rhombohedral copper nickel oxide Cu₂NiO₄ (R3m, no. 160) by r²SCAN -> density 6.04 g/cm³, energy above competing phases 50 meV/atom, cohesive energy 4.19 eV/atom, states at Fermi level 0.26 per eV per atom